DFT results

r²SCAN+rVV10 with HSE06 band edges predicts that Ni$_{Mo}$ in MoO$_{3}$-II has a ZPL of the conduction-band-to-defect transition (initial charge state +1) of 2.11 eV, a relaxation energy E$_{rel}$ (electron capture, initial charge +1) of 0.66 eV, an average phonon energy for electron capture in charge state +1 of 88 meV, a lower bound on the Huang–Rhys factor S for electron capture in charge state +1 of 7.5, a classical electron capture barrier ΔE$_{b}$ (initial charge +1) of 0.80 eV and an emission peak energy for radiative electron capture in charge state +1 of 1.45 eV.

DFT (r2SCAN) gives Mg$_{3}$Ta$_{2}$O$_{8}$ (No. 15) an atomic volume of 12 Å³/atom.

r²SCAN+rVV10 gives P-4m2 AlGaAs$_{2}$(100) [zincblende (110)]/R-3m Bi$_{2}$Te$_{3}$(0001) a W$_{sep}$ of 0.28 J m-2 and a shortest nearest-neighbour distance across the interface of 3.03 Å.

r²SCAN + SOC gives hole transport in ScGaO$_{3}$ (No. 194) a max. power factor/τ (T = 600 K) of 43 ×10¹⁰ W/(m K² s) and a max. power factor/τ (T = 900 K) of 67 ×10¹⁰ W/(m K² s).

r²SCAN+rVV10 predicts that glassy Ta$_{0.91}$Hf$_{0.09}$O$_{2.455}$ (remark: a learned potential made the glass) has a specific mass of 7.70 g cm⁻³.

HISS gives Pt₂RhSc (No. 123) a frequency of the lowest Γ-point optical mode (negative values denote imaginary frequencies) of 125.9 cm-1.

DFT (r2SCAN) gives Ca$_{3}$LaTl$_{4}$ (No. 166) an imaginary part of the dielectric constant due to interband transitions at 0.5 eV of 55, an imaginary part of the dielectric constant due to interband transitions at 0.75 eV of 26, an imaginary part of the dielectric constant due to interband transitions at 1 eV of 22, an imaginary part of the dielectric constant due to interband transitions at 1.25 eV of 24, an imaginary part of the dielectric constant due to interband transitions at 1.5 eV of 20 and an imaginary part of the dielectric constant due to interband transitions at 2 eV of 13.

hybrid DFT (HSE06) gives V$_{Be}$ in Cd$_{3}$BeS$_{4}$ (No. 215) (remark: further charges may be stable) an ε(+4/+2) − E$_{v}$ of 0.22 eV, an E$_{c}$ − ε(+4/+2) of 2.53 eV, an ε(+2/0) − E$_{v}$ of 0.97 eV, an E$_{c}$ − ε(+2/0) of 1.79 eV, an ε(0/-2) − E$_{v}$ of 1.05 eV and an E$_{c}$ − ε(0/-2) of 1.71 eV.

DFT (PBEsol) predicts that CaZnOTe (No. 186) has an E$_{f}$ of -1.6 eV per atom.

DFT (r2SCAN) predicts that CaPtInGa (No. 36) has a principal component of the electric field gradient at the calcium site of 3.14 ×10²¹ V/m², a calcium electric field gradient (EFG) asymmetry parameter of 0.86, a Ca quadrupolar coupling constant C$_{Q}$ (absolute value) of 3.10 MHz, a max. NQR freq. (Ca) of 0.611 MHz, a principal component of the electric field gradient at the indium site of 7.46 ×10²¹ V/m² and an indium electric field gradient (EFG) asymmetry parameter of 0.20.

r²SCAN shifted to the HSE06 gap predicts that Cs2TlScF6 (Fm-3m) has a direct absorption onset at α = 10 μm⁻¹ of 6.63 eV, an α at 589 nm (direct transitions only) of 0.00 per μm and an ideal PCE at 0.5 μm absorber thickness (direct transitions only) of 0.0 %.

r²SCAN+rVV10 gives the CeO$_{2}$(110)–Ag(111) interface (remark: this method failed a lab check: a work of adhesion's change between two substrates) a W$_{sep}$ of 0.81 J m-2, a work of adhesion (lesser of the work of separation and twice the metal surface energy) of 0.81 J m-2 and a wetting angle of 110 °.

DFT (r2SCAN) predicts that Zr$_{6}$CoAu$_{2}$ (No. 189) has a mean Bader atomic volume of zirconium of 17.5 Å³, a mean Bader atomic volume of cobalt of 20.4 Å³ and a mean Bader atomic volume of gold of 28.3 Å³.

DFT (r2SCAN) gives Cs2K4Cu2O5 (C2/m) a nearest-neighbour Cu–O distance of 1.83 Å, a nearest-neighbour K–O distance of 2.61 Å and a nearest-neighbour Cs–O distance of 3.00 Å.

DFT (r2SCAN) gives NiAuAl$_{4}$ (No. 123) a volume-normalized absorption cross section of a small nanosphere in water (400–700 nm) of 23 μm²/μm³ and a volume-normalized absorption cross section of a small nanosphere in water (700–1350 nm) of 2.4 μm²/μm³.

DFT (r2SCAN) predicts that TiNbCrMn (No. 216) has an elastic stiffness C11 of 283 GPa, an elastic stiffness C12 of 93.0 GPa and an elastic stiffness C44 of 54.8 GPa.